## CeTeO$_5$ (C2/c, No. 15), element: O, face: (0 1 0)
DFT-r2SCAN results
formation energy of a surface O vacancy: 0.31 eV

## Sr8HfTi7O24 (I4mm)
DFT-r2SCAN results
formation energy of a surface O vacancy: 5.60 eV